Within HSE06+SOC, electrons in Bi2ZnPdO6 (space group R3) is found to have a highest power factor over relaxation time (300 K) of 9.5 ×10¹⁰ W/(m K² s), a highest power factor over relaxation time (600 K) of 25 ×10¹⁰ W/(m K² s) and a highest power factor over relaxation time (900 K) of 41 ×10¹⁰ W/(m K² s).